Computed values

Y4GaAl (C2/c) by DFT-r2SCAN -> resistivity times mean free path along worst axis 41.9 ×10⁻¹⁶ Ω m², spin polarisation of current -12 %
Mg3Rh2Pd (No. 123) by DFT-r2SCAN -> resistivity times mean free path along worst axis 14.4 ×10⁻¹⁶ Ω m²
Li4AgGe (Cmcm) by DFT-r2SCAN -> resistivity times mean free path along worst axis 26.5 ×10⁻¹⁶ Ω m²
Ta5Nb2Co6 (R-3m) by DFT-r2SCAN -> resistivity times mean free path along worst axis 21.8 ×10⁻¹⁶ Ω m²
Y4GaSi3 (No. 25) by DFT-r2SCAN -> resistivity times mean free path along worst axis 78.1 ×10⁻¹⁶ Ω m², spin polarisation of current 3 %
La3HfPd12 (No. 123) by DFT-r2SCAN -> resistivity times mean free path along worst axis 30.1 ×10⁻¹⁶ Ω m²
Y3MgPd2CuAl2 (No. 38) by DFT-r2SCAN -> resistivity times mean free path along worst axis 23.0 ×10⁻¹⁶ Ω m²
La2NiPdAs2 (P-6m2) by DFT-r2SCAN -> resistivity times mean free path along worst axis 152 ×10⁻¹⁶ Ω m²
Ti2CuGa (No. 123) by DFT-r2SCAN -> resistivity times mean free path along worst axis 22.4 ×10⁻¹⁶ Ω m²
Sc2WRu3 (No. 65) by DFT-r2SCAN -> resistivity times mean free path along worst axis 37.9 ×10⁻¹⁶ Ω m²
Sc7Pd2TeSe (No. 44) by DFT-r2SCAN -> resistivity times mean free path along worst axis 125 ×10⁻¹⁶ Ω m²
La2Ru2Ge2B (No. 12) by DFT-r2SCAN -> resistivity times mean free path along worst axis 39.6 ×10⁻¹⁶ Ω m²
MnAu5Zn6 (No. 71) by DFT-r2SCAN -> resistivity times mean free path along worst axis 12.8 ×10⁻¹⁶ Ω m², spin polarisation of current 50 %
Hf6P2N (No. 12) by DFT-r2SCAN -> resistivity times mean free path along worst axis 38.3 ×10⁻¹⁶ Ω m²
Y6MgPd2 (Immm) by DFT-r2SCAN -> resistivity times mean free path along worst axis 48.5 ×10⁻¹⁶ Ω m², spin polarisation of current -6 %
Ca3Ni6PtC2 (No. 166) by DFT-r2SCAN -> resistivity times mean free path along worst axis 36.6 ×10⁻¹⁶ Ω m²
MgPd3Al3 (No. 166) by DFT-r2SCAN -> resistivity times mean free path along worst axis 9.13 ×10⁻¹⁶ Ω m²
CsIn2Bi2 (No. 139) by r2SCAN+rVV10 -> resistivity times mean free path along worst axis 466 ×10⁻¹⁶ Ω m²
ScHf2Al9 (No. 123) by DFT-r2SCAN -> resistivity times mean free path along worst axis 13.4 ×10⁻¹⁶ Ω m²
Sr3Sn2 (P4/mbm) by DFT-r2SCAN -> resistivity times mean free path along worst axis 88.9 ×10⁻¹⁶ Ω m², spin polarisation of current -3 %
Y4CoCu3 (No. 25) by DFT-r2SCAN -> resistivity times mean free path along worst axis 37.6 ×10⁻¹⁶ Ω m², spin polarisation of current 18 %
ScZrN2 (No. 166) by DFT-r2SCAN -> resistivity times mean free path along worst axis 10.8 ×10⁻¹⁶ Ω m²
Ca2Rh2Si (No. 15) by DFT-r2SCAN -> resistivity times mean free path along worst axis 53.7 ×10⁻¹⁶ Ω m²
Ti2NiAl3 (P63/mmc) by DFT-r2SCAN -> resistivity times mean free path along worst axis 27.8 ×10⁻¹⁶ Ω m², spin polarisation of current -18 %
MnFe5Al4 (No. 25) by DFT-r2SCAN -> resistivity times mean free path along worst axis 45.4 ×10⁻¹⁶ Ω m²
Rb3LiSc2Cl9 (No. 164) by r2SCAN+rVV10 -> resistivity times mean free path along worst axis 320 ×10⁻¹⁶ Ω m², spin polarisation of current 100 %
Cu3Zn4 (No. 176) by DFT-r2SCAN -> resistivity times mean free path along worst axis 9.34 ×10⁻¹⁶ Ω m²
Nb2MoSn (No. 131) by DFT-r2SCAN -> resistivity times mean free path along worst axis 29.6 ×10⁻¹⁶ Ω m²
Ca2Ir4Ge3Si (No. 115) by DFT-r2SCAN -> resistivity times mean free path along worst axis 52.1 ×10⁻¹⁶ Ω m²
TiNbAlC (No. 164) by DFT-r2SCAN -> resistivity times mean free path along worst axis 154 ×10⁻¹⁶ Ω m²
AgNbSe2 (P63/mmc) by DFT-r2SCAN -> resistivity times mean free path along worst axis 126 ×10⁻¹⁶ Ω m²
Y4Fe4In (No. 12) by DFT-r2SCAN -> resistivity times mean free path along worst axis 38.2 ×10⁻¹⁶ Ω m²